Simulation summary

1. Ba3Pt2Bi3 [Cmcm, no. 63]: r²SCAN+rVV10 N_5d(E_F) of Ba in states/(eV·Ba atom) 0.26, N_5d(E_F) of Pt in states/(eV·Pt atom) 0.32, N_6s(E_F) of Bi in states/(eV·Bi atom) 0.026, N_6p(E_F) of Bi in states/(eV·Bi atom) 0.41
2. CaAuF5 [P-1], -0.5% biaxial strain in the (001) plane: DFT (PBEsol) volume per atom 17.4 Å3/atom
3. RbGd2AgS4 [Cmcm, no. 63]: r²SCAN+rVV10 V_zz at the Rb nucleus 1.21 ×10²¹ V/m², EFG asymmetry parameter η at the Rb site 0.67, magnitude of the Rb quadrupole coupling constant 3.90 MHz, highest nuclear quadrupole resonance frequency of rubidium 2.09 MHz, V_zz at the Ag nucleus -3.85 ×10²¹ V/m², EFG asymmetry parameter η at the Ag site 0.55
4. HgGa2O4 [Fd-3m, no. 227]: DFT (r2SCAN) DOS effective mass m_d* of the conduction band 0.16 mₑ, 300 K effective density of conduction-band states N_C 1.7e+18 per cm³, energy of the next conduction band above the lowest one 3.35 eV, hole effective mass 1.6 mₑ, hole DOS mass m_dh 12 mₑ, effective density of states at the valence band edge at 300 K 1.1e+21 per cm³
5. BaSrMgSi2O7 [P2_1, no. 4]: DFT (r2SCAN) electron Fröhlich coupling constant 2.69, electron polaron binding energy 148 meV, polaron effective mass m*_p (electron) 0.80 mₑ, Fröhlich coupling constant α for holes 11.0, average longitudinal optical (LO) phonon energy 53 meV
6. Ta3Nb [Cmcm, no. 63]: DFT (r2SCAN) B_0 196 GPa
7. Pd4Se(110) [P-42_1c] grown on PoO2(110) [Fm-3m]: r²SCAN+rVV10 minimum distance across the interface d_min 2.20 angstrom, interface dipole 1.00 eV
8. Ba2Cu(AsO4)2 [C2/m, no. 12], 600 K: DFT (r2SCAN) third-order force as a percentage of the second-order force for classical thermal displacements 24, % of heat-carrying phonon scattering from 4ph processes 28, percentage contribution of tunneling to thermal conductivity 27
9. BaIrSiO6 [P312, no. 149]: v2-sregTM (remark: doubtful: the run may have ended in a false, metastable or unconverged electronic or spin state) magnetization M 0.29 μB/atom
10. CaGaGeH [P3m1, no. 156]: r²SCAN+rVV10 shear modulus G 46 GPa, modulus of elasticity in tension 110 GPa
11. C6H15CdN9O3 [Cc, no. 9]: r²SCAN+rVV10 shifted to the HSE06 gap optical absorption edge at 1 μm⁻¹ (direct transitions only) 6.03 eV, theoretical onset energy in excess of the band gap E_g 0.06 eV, optical absorption edge at 10 μm⁻¹ (direct transitions only) 6.31 eV, α at 589 nm (direct transitions only) 0.00 per μm, η_max of an ideal 0.5 μm thick solar cell (direct transitions only) 0.0 %
12. MgScCo4B4 [P4/mmm, no. 123], point defect Ag_{Mg}, on 1 of 4 sublattice sites: DFT (PBEsol) substitution energy 1.25 eV